compound & symmetry & case & theory & four-phonon scattering fraction for heat-carrying modes at room temperature from the Boltzmann transport equation with r2SCAN+U [%] & phonon mean free path at 50% cumulative lattice thermal conductivity at room temperature (BTE, r2SCAN+U) [nm] \\
\hline
rhombohedral C2 Cr1 Li1 O6 & R-3, rhombohedral & temperature: 300 & r2SCAN+U & 13.4 & 24.0 \\
monoclinic Cu1 Ge2 O6 Pb1 & P2_1/c, monoclinic & temperature: 300 & r2SCAN+U & 11.1 & 20.7 \\